Calculated properties

When Zr5Fe3 (P4/mmm, no. 123) is calculated with r2SCAN, the number of 4d electrons per zirconium atom in filled states is 3.2, the mean energy of the filled zirconium 4d states measured from the Fermi level is -1.79 eV, the number of 3d electrons per iron atom in filled states is 6.9 and the mean energy of the filled iron 3d states measured from the Fermi level is -1.77 eV. When Cs3Ce3ThSe8 (R-3m) is calculated with r2SCAN+rVV10, the number of 5p electrons per cesium atom in filled states is 6.0, the occupied Cs 5p band centre relative to the VBM is -9.30 eV, the number of 5d electrons per cerium atom in filled states is 1.7, the number of 4f electrons per cerium atom in filled states is 1.2, the occupied Ce 4f band centre relative to the VBM is -0.24 eV and the number of 6d electrons per thorium atom in filled states is 2.3. When BiCdO2At (P21/m, no. 11) is calculated with r2SCAN+rVV10, the number of 2p electrons per oxygen atom in filled states is 5.1, the occupied O 2p band centre relative to the VBM is -3.02 eV, the number of 6p electrons per astatine atom in filled states is 5.5 and the occupied At 6p band centre relative to the VBM is -1.53 eV. We ran r2SCAN+rVV10 on zinc-blende GaBi and found that its number of 4s electrons per gallium atom in filled states is 1.2, its mean energy of the filled gallium 4s states measured from the Fermi level is -6.59 eV, its number of 4p electrons per gallium atom in filled states is 2.0, its number of 6s electrons per bismuth atom in filled states is 1.6, its mean energy of the filled bismuth 6s states measured from the Fermi level is -11.33 eV and its number of 6p electrons per bismuth atom in filled states is 3.2. We ran r2SCAN on Pd3Cu2Au8 (P2/m) and found that its number of 4d electrons per palladium atom in filled states is 9.4, its mean energy of the filled palladium 4d states measured from the Fermi level is -2.17 eV, its number of 3d electrons per copper atom in filled states is 9.8, its mean energy of the filled copper 3d states measured from the Fermi level is -2.46 eV, its number of 5d electrons per gold atom in filled states is 9.8 and its mean energy of the filled gold 5d states measured from the Fermi level is -4.24 eV. When (C6H6O2)(C10H2N4) (P-1, no. 2) is calculated with r2SCAN+rVV10, the number of 2p electrons per carbon atom in filled states is 2.5, the occupied C 2p band centre relative to the VBM is -5.85 eV, the number of 1s electrons per hydrogen atom in filled states is 0.6, the occupied H 1s band centre relative to the VBM is -7.00 eV, the number of 2p electrons per oxygen atom in filled states is 4.7 and the occupied O 2p band centre relative to the VBM is -5.25 eV. When Eu2RhAl4Ge2 (I4/mmm, no. 139) is calculated with r2SCAN, the number of 3p electrons per aluminum atom in filled states is 1.9, the mean energy of the filled aluminum 3p states measured from the Fermi level is -3.77 eV, the number of 4s electrons per germanium atom in filled states is 1.3, the mean energy of the filled germanium 4s states measured from the Fermi level is -8.46 eV, the number of 4p electrons per germanium atom in filled states is 2.9 and the mean energy of the filled germanium 4p states measured from the Fermi level is -2.58 eV. We ran r2SCAN on BaZnSi (P-6m2) and found that its number of 5p electrons per barium atom in filled states is 6.0, its mean energy of the filled barium 5p states measured from the Fermi level is -13.88 eV, its number of 3d electrons per zinc atom in filled states is 10, its mean energy of the filled zinc 3d states measured from the Fermi level is -7.49 eV, its number of 3p electrons per silicon atom in filled states is 4.2 and its mean energy of the filled silicon 3p states measured from the Fermi level is -1.92 eV. We ran r2SCAN+U+rVV10 on C6H8FeKN3O10 (P2/c, no. 13) and found that its number of 2p electrons per oxygen atom in filled states is 4.8, its occupied O 2p band centre relative to the VBM is -4.64 eV, its number of 2p electrons per nitrogen atom in filled states is 3.4, its occupied N 2p band centre relative to the VBM is -5.46 eV, its number of 1s electrons per hydrogen atom in filled states is 0.4 and its occupied H 1s band centre relative to the VBM is -8.39 eV. We ran r2SCAN+rVV10 on Tl2SrNpS4 (P2/m, no. 10) and found that its number of 6s electrons per thallium atom in filled states is 1.9, its occupied Tl 6s band centre relative to the VBM is -4.48 eV, its number of 6p electrons per thallium atom in filled states is 0.9, its number of 6d electrons per neptunium atom in filled states is 2.3, its number of 5f electrons per neptunium atom in filled states is 3.9 and its occupied Np 5f band centre relative to the VBM is -1.12 eV. When LiCl·2H2O (P21/c, no. 14) is calculated with r2SCAN+rVV10, the number of 2p electrons per oxygen atom in filled states is 5.0, the occupied O 2p band centre relative to the VBM is -3.61 eV, the number of 1s electrons per hydrogen atom in filled states is 0.4, the occupied H 1s band centre relative to the VBM is -6.34 eV, the number of 3p electrons per chlorine atom in filled states is 5.7 and the occupied Cl 3p band centre relative to the VBM is -0.52 eV. We ran r2SCAN on Mg5Au6Ga (Immm, no. 71) and found that its number of 5d electrons per gold atom in filled states is 9.8, its mean energy of the filled gold 5d states measured from the Fermi level is -5.16 eV, its number of 4s electrons per gallium atom in filled states is 1.5, its mean energy of the filled gallium 4s states measured from the Fermi level is -6.64 eV, its number of 4p electrons per gallium atom in filled states is 2.9 and its mean energy of the filled gallium 4p states measured from the Fermi level is -4.06 eV. We ran r2SCAN+U on CsBaMnO4 (Pnma) and found that its number of 5p electrons per cesium atom in filled states is 5.9, its occupied Cs 5p band centre relative to the VBM is -7.40 eV, its number of 5p electrons per barium atom in filled states is 5.9, its occupied Ba 5p band centre relative to the VBM is -11.58 eV, its number of 3d electrons per manganese atom in filled states is 4.8 and its occupied Mn 3d band centre relative to the VBM is -4.29 eV. When LaNiIn (C2/m, no. 12) is calculated with r2SCAN, the number of 5d electrons per lanthanum atom in filled states is 2.3, the mean energy of the filled lanthanum 5d states measured from the Fermi level is -2.34 eV, the number of 4f electrons per lanthanum atom in filled states is 0.2, the mean energy of the filled lanthanum 4f states measured from the Fermi level is -1.66 eV, the number of 3d electrons per nickel atom in filled states is 8.9 and the mean energy of the filled nickel 3d states measured from the Fermi level is -2.03 eV. We ran r2SCAN on In3Sn2Bi (P21/m, no. 11) and found that its number of 5p electrons per tin atom in filled states is 2.4, its mean energy of the filled tin 5p states measured from the Fermi level is -2.89 eV, its number of 6s electrons per bismuth atom in filled states is 1.7, its mean energy of the filled bismuth 6s states measured from the Fermi level is -10.81 eV, its number of 6p electrons per bismuth atom in filled states is 3.1 and its mean energy of the filled bismuth 6p states measured from the Fermi level is -2.77 eV. When Zr3BS2 (C2/m, no. 12) is calculated with r2SCAN, the number of 4d electrons per zirconium atom in filled states is 3.0, the mean energy of the filled zirconium 4d states measured from the Fermi level is -3.31 eV, the number of 2p electrons per boron atom in filled states is 2.6, the mean energy of the filled boron 2p states measured from the Fermi level is -2.46 eV, the number of 3p electrons per sulfur atom in filled states is 4.6 and the mean energy of the filled sulfur 3p states measured from the Fermi level is -5.52 eV.